Within Meep, on r2SCAN with the gap of HSE06, the magnesium gallium oxide Mg3Ga4O9 in Cmm2 is found to have a wire-grid polarizer extinction ratio at 193 nm of 7.9 dB and a WGP transmittance at 193 nm of 60 %.
Mg2Hg2Te3I2 in I-4m2 was studied in Meep, on r2SCAN+rVV10 with the gap of HSE06, where its wire-grid polarizer extinction ratio at 193 nm equals 30.6 dB and its WGP transmittance at 193 nm equals 27 %.